Computed values

Crystal	Symmetry	Case	Functional	Computed band gap bowing parameter [eV]
PbSe$_{0.486}$Po$_{0.514}$	Fm$\bar{3}$m, cubic	statistically disordered mixed crystal	HSE	-0.32